Co4 Ga13 P4 (F-43m)
functional: DFT-PBE
cell volume: 1355 Å³
number of atoms in the cell: 84

Si4 Ta1 Ti3 (Pm)
functional: DFT (LDA)
unit cell volume: 114.2 Å³
number of atoms in the cell: 8

Cu1 Ga1 S1 Te1 (Cc)
functional: DFT-HSE06
conventional cell volume (16 atoms): 367.2 Å³

YMn2B6 (Immm)
functional: DFT-r2SCAN
unit cell volume (Z = 2): 164.2 Å³

Sb16Se3 (R-3m)
functional: r2SCAN+rVV10
cell volume V (hexagonal axes): 1696 Å³
number of formula units Z: 3

Ag2 Ca1 S4 Sn1 (I-42m)
functional: DFT (LDA)
volume of the conventional unit cell: 387.2 Å³
number of formula units Z: 2

Hf1 Nb2 Zn6 Zr3 (Cmm2)
functional: DFT-PBE
unit cell volume: 428.4 Å³
number of formula units Z: 2

S4 Sr1 Y2 (Pnma)
functional: DFT-r2SCAN
unit cell volume: 689.6 Å³
number of atoms in the cell: 28

Au1 Ca4 Cu3 Ga2 (Cm)
functional: MS0
unit cell volume (Z = 2): 425.2 Å³

Ge5 Si1 (Imm2)
functional: RPBE
cell volume (Z = 2): 288.4 Å³
volume per atom: 24.04 Å³

Bi1 Te3 Y1 (R3m)
functional: SevenNet-0+D3(BJ) (machine-learned potential)
cell volume (hexagonal axes, 15 atoms): 499.7 Å³

Al1 I3 La2 (P-3m1)
functional: DFT-r2SCAN
volume of the unit cell: 466.8 Å³
number of formula units Z: 2

C4 Ge1 Pb1 Si14 (P1)
functional: DFT-r2SCAN
conventional cell volume (20 atoms): 334.4 Å³

Cu2 La1 Sb2 Sr1 (P-3m1)
functional: DFT-r2SCAN
unit cell volume: 153.0 Å³
number of atoms in the cell: 6

In2 N1 S1 (R-3m)
functional: PW91
unit cell volume (hexagonal axes, 12 atoms): 213.4 Å³

HfTiV10 (C2/m)
functional: SOGGA
volume of the conventional unit cell: 332.9 Å³
number of formula units Z: 2

TaNbN2 (Amm2)
functional: DFT-PBEsol
unit cell volume (8 atoms): 83.56 Å³
volume per atom: 10.44 Å³

B6 Nb3 U1 (Amm2)
functional: DFT-PBE
conventional cell volume (20 atoms): 219.2 Å³
volume per atom: 10.96 Å³

Ge3 Sn1 (Pmn2_1)
functional: PET-OMat-S (machine-learned potential)
cell volume: 215.5 Å³
number of atoms in the cell: 8

Cl1 O6 Rh1 Sr1 (P312)
functional: SevenNet-0+D3(BJ) (machine-learned potential)
cell volume V: 120.5 Å³
number of atoms in the cell: 9

Fe3 Ni2 (C2/m)
functional: SevenNet-0 (machine-learned potential)
volume of the conventional unit cell (10 atoms): 113.5 Å³

zinc-blende CuCl (F-43m)
functional: PET-MAD-S 1.6 (machine-learned potential)
unit cell volume (Z = 4): 153.0 Å³
volume per atom: 19.13 Å³

Er1 F6 Na3 (R3)
functional: DFT-r2SCAN
unit cell volume (hexagonal axes): 423.6 Å³
number of formula units Z: 3

Cu2 Nb1 (P6/mmm)
functional: PET-MAD-S 1.6 (machine-learned potential)
cell volume V: 40.79 Å³
number of atoms in the cell: 3